Computed values

## IrSbTe (space group P213)
SCAN results
total magnetic moment per atom: 0.00 Bohr magnetons per atom

## CoPt₃O₆ (space group #65)
r2SCAN+U results
total magnetic moment per atom: 0.00 Bohr magnetons per atom